{"formula": "Mg2 N3 V1", "sg": "Cmc21", "case": "antisite vanadium on the Mg sublattice", "xc": "r2SCAN with HSE06 band edges", "remark": "further charges may be stable", "number of singly occupied orbitals in the +3 charge state": 0.00, "number of singly occupied orbitals in the +2 charge state": 1, "number of singly occupied orbitals in the +1 charge state": 2}
{"formula": "rhombohedral copper scandium oxide", "case": "antisite Sc on the Cu sublattice", "xc": "r2SCAN with HSE06 band edges", "number of singly occupied orbitals in the +2 charge state": 0.00, "number of singly occupied orbitals in the +1 charge state": 1, "number of singly occupied orbitals in the 0 charge state": 0.00, "number of singly occupied orbitals in the -1 charge state": 1, "number of singly occupied orbitals in the -2 charge state": 0.00}
{"formula": "tetragonal strontium molybdate", "case": "Mo vacancy", "xc": "r2SCAN with HSE06 band edges", "number of singly occupied orbitals in the -6 charge state": 0.00}
{"formula": "Ag2InAlSe4", "sg": "I-4", "case": "Cr on In's site", "xc": "r2SCAN+rVV10 with HSE06 band edges", "number of singly occupied orbitals in the +1 charge state": 2, "number of singly occupied orbitals in the 0 charge state": 3, "number of singly occupied orbitals in the -1 charge state": 4}